Simulation summary

BaIn in Cmcm
functional: HSE06 + spin-orbit coupling
undoped Seebeck coefficient (a, 300 K): 1 μV/K
undoped Seebeck coefficient (a, 600 K): -17 μV/K
undoped Seebeck coefficient (a, 900 K): -34 μV/K
undoped Seebeck coefficient (b, 300 K): 9 μV/K
undoped Seebeck coefficient (b, 600 K): 13 μV/K
undoped Seebeck coefficient (b, 900 K): 13 μV/K

Ba-Ca-Bi compound Ba2Ca3Bi4 in #14
functional: r2SCAN + spin-orbit coupling
remark: The undoped crystal's own electrons and holes change the coefficient by 10 μV/K or more up to 10¹⁸ per cm³ at 300 K, up to 10¹⁹ at 600 K and up to 10²⁰ at 900 K, and the second set's often at heavier doping and lower temperature too. Those values hang on the gap, and on giving electrons and holes the same relaxation time. r2SCAN usually makes a gap too narrow. HSE06 gives these bands a gap of 0.31 eV
undoped Seebeck coefficient (300 K): 208 μV/K
undoped Seebeck coefficient (600 K): 156 μV/K
undoped Seebeck coefficient (900 K): 112 μV/K

ThOS in #129
functional: r2SCAN + spin-orbit coupling
undoped Seebeck coefficient (a, 900 K): -266 μV/K
undoped Seebeck coefficient (c, 900 K): 51 μV/K

Sb2SeS2 in #166
functional: HSE06 + spin-orbit coupling
undoped Seebeck coefficient (600 K): -206 μV/K
undoped Seebeck coefficient (900 K): -112 μV/K

Bi2Te3 (bismuth telluride) in #160
functional: HSE06 + spin-orbit coupling
undoped Seebeck coefficient (a, 300 K): -201 μV/K
undoped Seebeck coefficient (a, 600 K): -135 μV/K
undoped Seebeck coefficient (a, 900 K): -100 μV/K
undoped Seebeck coefficient (c, 300 K): 358 μV/K
undoped Seebeck coefficient (c, 600 K): 325 μV/K
undoped Seebeck coefficient (c, 900 K): 262 μV/K

AgNb3O8 (silver niobium oxide) in #72
functional: r2SCAN + spin-orbit coupling
undoped Seebeck coefficient (a, 900 K): -908 μV/K
undoped Seebeck coefficient (b, 900 K): -166 μV/K
undoped Seebeck coefficient (c, 900 K): -366 μV/K

Zr2Ni2GaSb (zirconium nickel gallium antimonide) in #122
functional: HSE06 + spin-orbit coupling
undoped Seebeck coefficient (600 K): -281 μV/K
undoped Seebeck coefficient (900 K): -231 μV/K

MoTe2 in P-6m2
functional: r2SCAN + spin-orbit coupling
remark: The undoped crystal's own electrons and holes change the coefficient by 10 μV/K or more up to 10¹⁹ per cm³ at 900 K, and the second set's often at heavier doping and lower temperature too. Those values hang on the gap, and on giving electrons and holes the same relaxation time. r2SCAN usually makes a gap too narrow. HSE06 gives these bands a gap of 1.17 eV
undoped Seebeck coefficient (600 K): -268 μV/K
undoped Seebeck coefficient (900 K): -152 μV/K